{"compound": "ZnIn5", "space_group": "Cmmm", "method": "r²SCAN", "theoretical VBM–CBM gap [eV]": 0.00}
{"compound": "antifluorite magnesium germanide", "system": "under biaxial strain of -1% in the (111) plane", "method": "SCAN", "strain energy per atom [meV/atom]": 2.083, "mean in-plane normal stress in the tension-positive convention [GPa]": -1.401}
{"compound": "Co7Pd", "space_group": "P-6m2", "method": "r²SCAN", "plasma frequency ω_p [eV]": 6.17, "root-mean-square Fermi velocity [×10⁵ m/s]": 4.47, "figure of merit ρ_0λ [×10⁻¹⁶ Ω m²]": 8.44, "ω_p,min [eV]": 6.11, "largest principal plasma frequency [eV]": 6.28, "ρλ product along the best axis [×10⁻¹⁶ Ω m²]": 6.08}
{"compound": "Rb2HfI6", "space_group": "R-3", "method": "evGW0@r2SCAN", "theoretical VBM–CBM gap [eV]": 4.40}
{"compound": "Ti3PtAu2", "space_group": "P4/mmm", "method": "MACE-MPA-0 (machine-learned potential)", "frequency of the lowest Γ-point optical mode (negative values denote imaginary frequencies) [cm-1]": 52.43}
{"compound": "Na2PtBr4", "space_group": "I4/mmm", "method": "r2SCAN+rVV10", "m_e* [m_e]": 0.65}
{"compound": "RbLiH2I4", "space_group": "I222", "method": "optB88-vdW", "remark": "without LO-TO splitting", "ω_max(Γ) [cm-1]": 728}
{"compound": "YbGa2", "space_group": "P6/mmm", "method": "r²SCAN", "DOS(E_F) (with SOC) [per eV per atom]": 1.27}
{"compound": "C12H12IN3O", "space_group": "P-1", "method": "r2SCAN+rVV10 shifted to the HSE06 gap", "n (λ = 589 nm, E at 26° to a)": 1.70, "index of refraction at 589 nm along a principal axis tilted 10° from b": 1.86, "n (λ = 589 nm, E at 22° to c)": 2.02}
{"compound": "Y3Co2Zn", "space_group": "P4/mmm", "method": "GGA-PBEsol", "θ_D^el [K]": 307.6}
{"compound": "RbTe3", "space_group": "Cmcm", "system": "(010)-oriented surface", "method": "r2SCAN+rVV10", "surface energy γ [J/m²]": 0.16}
{"compound": "Y2Rh3PtSi4", "space_group": "P-4m2", "method": "r²SCAN", "unscreened Drude plasma energy [eV]": 4.16, "smallest principal Drude plasma energy ħω_p [eV]": 2.66, "lowest plasmon excitation energy [eV]": 18.32, "Q_LSP (−ε′/ε″) at 633 nm": 0.29, "solar absorptivity of the opaque material [%]": 42, "VLT (10 nm film) [%]": 36}
{"compound": "Ir5GaAl4", "space_group": "P4/mmm", "method": "GGA-PBEsol", "bulk resistivity at room temperature [μΩ-cm]": 7.6}
{"compound": "AlB3P2As2", "space_group": "P3m1", "system": "under biaxial strain of +1% in the (0001) plane", "method": "r²SCAN", "frequency of the lowest Γ-point optical mode (negative values denote imaginary frequencies) [cm-1]": 76.02}
{"compound": "Cs2CdZnCl6", "space_group": "Fm-3m", "method": "r2SCAN+rVV10", "average QTAIM atomic volume of Cs [Å³]": 34.5, "average QTAIM atomic volume of Cd [Å³]": 15.5, "average QTAIM atomic volume of Zn [Å³]": 10.4, "average QTAIM atomic volume of Cl [Å³]": 28.2}
{"compound": "KSiF5", "space_group": "Imm2", "method": "r²SCAN", "theoretical VBM–CBM gap [eV]": 7.66}
{"compound": "RbLuCuS3", "space_group": "Cmcm", "method": "r²SCAN", "formation enthalpy [eV per atom]": -1.46}
{"compound": "MgCoCr4O8", "space_group": "F-43m", "method": "r2SCAN+U", "modulus of elasticity in shear [GPa]": 76.4, "tensile modulus [GPa]": 202, "negative ratio of transverse to axial strain": 0.32, "volumetric mass density [g/cc]": 4.79, "modulus of hydrostatic compression [GPa]": 192, "universal anisotropy index A^U": 0.40}
{"compound": "KBN2H6", "space_group": "P2_1", "method": "r2SCAN+rVV10", "mean atomic volume [Å3/atom]": 9.1}
{"compound": "YF3 (101) (Pnma)/HgF2 (111) (Fm-3m)", "method": "r2SCAN+rVV10", "work of separation (WoS) [J/m²]": 0.908, "minimum atom–atom distance between film and substrate [angstrom]": 2.20, "interface dipole [eV]": 0.326}
{"compound": "Ga5Sb3Se3", "space_group": "Pmm2", "method": "GGA-PBEsol", "frequency of the lowest Γ-point optical mode (negative values denote imaginary frequencies) [cm-1]": 35.71}
{"compound": "La2Ag3AuSi4", "space_group": "C222", "method": "HSE", "density of states within about 0.2 eV of the Fermi energy [states/eV per atom]": 0.200}
{"compound": "Hf4TeS3H4Br4", "space_group": "R3m", "method": "LDA", "remark": "doubtful: it includes the strain energy of another functional's geometry", "energy of mixing ΔE_mix (reference states: HfSHBr and HfTeHBr, both in space group R3m) [meV/atom]": 4.063}
{"compound": "Tm2B31C4", "space_group": "P-3m1", "method": "r²SCAN", "volumetric mass density [g/cc]": 4.07, "ΔE vs. competing phases [meV/atom]": 16, "electronic density of states at the Fermi level N(E_F) [per eV per atom]": 0.07}
{"compound": "Lu(SeO3)F", "space_group": "P2_1/m", "system": "hafnium at the lutetium position (Hf(Lu))", "method": "r2SCAN with HSE06 band edges", "unpaired-spin count for q = +1": 0.00, "unpaired-spin count for q = 0": 1, "unpaired-spin count for q = -1": 0.00}
{"compound": "C7H13N3", "space_group": "P-1", "method": "r2SCAN+rVV10", "elastic constant C11 [GPa]": 20.6, "elastic constant C12 [GPa]": 4.6, "elastic constant C13 [GPa]": 10.5, "elastic constant C22 [GPa]": 28.2, "elastic constant C23 [GPa]": 5.0, "elastic constant C33 [GPa]": 17.5}
{"compound": "Sc2Hf2N3", "space_group": "C2/m", "method": "r²SCAN", "Sc 3d PDOS at E_F (states/eV/Sc atom)": 0.38, "Hf 5d PDOS at E_F (states/eV/Hf atom)": 0.63, "N 2p PDOS at E_F (states/eV/N atom)": 0.071}
{"compound": "Ca3ZnO", "space_group": "Pm-3m", "system": "under biaxial strain of -2% in the (110) plane", "method": "HISS", "density of states within about 0.2 eV of the Fermi energy [states/eV per atom]": 0.409, "strain energy per atom [meV/atom]": 5.348, "mean in-plane normal stress in the tension-positive convention [GPa]": -2.105}
{"compound": "Ba2SiP2", "space_group": "P2_1/c", "system": "n-type conduction", "method": "r2SCAN + spin-orbit coupling", "remark": "The undoped crystal's own electrons and holes change the coefficient by 10 μV/K or more up to 10¹⁸ per cm³ at 600 K and up to 10¹⁹ at 900 K, and the second set's often at heavier doping and lower temperature too. Those values hang on the gap, and on giving electrons and holes the same relaxation time. r2SCAN usually makes a gap too narrow. HSE06 gives these bands a gap of 0.80 eV", "Seebeck coefficient at 900 K and a carrier concentration of 1e+18 cm⁻³ [uV/K]": -231, "Seebeck coefficient at 900 K and a carrier concentration of 1e+19 cm⁻³ [uV/K]": -364, "Seebeck coefficient at 900 K and a carrier concentration of 1e+20 cm⁻³ [uV/K]": -231, "Seebeck coefficient at 900 K and a carrier concentration of 1e+21 cm⁻³ [uV/K]": -81}
{"compound": "C10H10O4", "space_group": "P-1", "method": "r2SCAN+rVV10", "electron effective mass at 2° from the b axis [m_e]": 1.5, "conduction-band effective mass at 17° from [1−11] [m_e]": 43}
{"compound": "BaZnSnS4", "space_group": "Fdd2", "method": "r2SCAN+rVV10 with HSE06 band edges", "p-type limit of E_F − E_V [eV]": 0.81, "E_C − E_F at the n-type dopability limit [eV]": 0.64}
{"compound": "Na3LiNiRuO6", "space_group": "C2", "method": "r2SCAN+U", "magnetic moment per atom [μB/atom]": 0.00}